Calculated properties

| Crystal | Symmetry | System | Functional | Isomeric shift of ruthenium referred to Ru metal [mm/s] | Ru quadrupole coupling constant [mm/s] | EFG tensor eigenvalue V_zz for Ru [×10²¹ V/m²] | η_Q(Ru) |
|---|---|---|---|---|---|---|---|
| Mg₄RuPtSi₂ | No. 187 | 99Ru Mössbauer spectroscopy | DFT-r2SCAN | -0.22 | -0.52 | -6.70 | 0.00 |
| Ru₄Ir₅ | No. 139 | 99Ru Mössbauer spectroscopy | DFT-r2SCAN | -0.08 | -0.03 | -0.43 | 0.75 |
| La₆MgRu₂ | No. 12 | 99Ru Mössbauer spectroscopy | DFT-r2SCAN | -0.11 | 1.57 | 20.2 | 0.05 |
| La₃RuCu | No. 12 | 99Ru Mössbauer spectroscopy | DFT-r2SCAN | 0.10 | 0.89 | 11.5 | 0.41 |